## SrLa2Mn2O7 (space group I4mm)
r2SCAN+U results
volume dependence of the magnetic moment, ∂ln m/∂ln V: 0.20
hydrostatic bulk modulus: 155 GPa

## TiNbVAl (space group F-43m)
r²SCAN results
volume dependence of the magnetic moment, ∂ln m/∂ln V: 1.58
hydrostatic bulk modulus: 130 GPa

## La6C2O2N (space group C2/m)
r²SCAN results
volume dependence of the magnetic moment, ∂ln m/∂ln V: 0.77
hydrostatic bulk modulus: 85.0 GPa

## Ti-V compound Ti5V (space group Amm2, #38)
r²SCAN results
volume dependence of the magnetic moment, ∂ln m/∂ln V: 1.81
hydrostatic bulk modulus: 106 GPa